Calculated properties

SrScPt2Cu intermetallic in I-4m2, No. 119
functional: r2SCAN
width of hyperbolic range: 0.00 eV
mean interband ε2 from 800 to 2500 nm: 27

α-N4Si3 in P31c, No. 159, As_N, Wyckoff 6c, x = 0.0, y = 0.69, z = 0.04, in the chemical potential limit that most favors the defect
functional: r2SCAN with HSE06 band edges
remark: further charges may be stable
formation energy with Fermi level at valence band top (charge -3): 20.47 eV
formation energy with Fermi level at valence band top (charge -4): 26.28 eV

lead neodymium aluminum oxide (Pb2NdAl3O8) in Pn-3m, No. 224
functional: r2SCAN
distance to the next valence band: 0.00 eV

InGaS3 in Cmc21, terbium atom occupying an indium lattice site, growth conditions giving the lowest defect formation energy
functional: r2SCAN+rVV10 with HSE06 band edges
formation energy with Fermi level in mid gap: 0.47 eV

NbNiIr2 in P4/mmm
functional: r2SCAN
site moments (Nb): -0.08 μB
site moments (Ni): 0.48 μB
site moments (Ir): 0.20 μB

BaSn3S4 in Pm
functional: r2SCAN+rVV10
formation energy: -0.99 eV/atom

cadmium indium plutonium bromide (CdInPuBr6) in P-31c, No. 163
functional: HSE06
calculated band gap: 2.60 eV

NbPt3S3Se5 in P3m1, No. 156, +1.5% axial strain in the [0001] direction
functional: r2SCAN+D3(BJ)
density of states within about 0.4 eV of the Fermi level: 0.292 states/eV per atom
energy relative to the unstrained cell: 0.323 meV/atom
uniaxial stress, positive in tension: 0.357 GPa

ScRhPt6 intermetallic in P4/mmm, No. 123
functional: r2SCAN
remark: metallic, and in good metals electrons carry most of the heat
bulk over shear modulus: 2.57
longitudinal sound speed: 4.50 km/s
transverse sound speed: 2.28 km/s
mean sound speed: 2.55 km/s
Debye temperature: 305 K
minimum lattice thermal conductivity: 0.81 W/(m K)

Ca(OH)2 in P-3m1
functional: r2SCAN, Reuss's bound, as under hydrostatic pressure
bulk modulus: 34 GPa
measured: bulk modulus 33 GPa

magnesium niobium sulfide (MgNb2S4) in Pnnm, No. 58, (001) face, 8.4-Å-thick slab
functional: HISS
surface ionization energy: 4.70 eV

RbK2TbV2O8 in P-3m1
functional: r2SCAN
highest polar longitudinal frequency: 996 cm-1